First-principles data

## amorphous FeTa
r2SCAN results
remark: a learned potential made the glass
density: 13.2 g/cc

## AuBaTe2 [I-42d]
r²SCAN+rVV10 results
B_0: 42 GPa